[PBE+D3] HgTe (space group F-43m): unit-cell volume (Z = 4) = 280.4 Å³